{"formula": "amorphous Si59Al41 oxynitride with 22% N", "xc": "r²SCAN", "remark": "a learned potential made the glass", "formation energy per atom [eV per atom]": -2.510}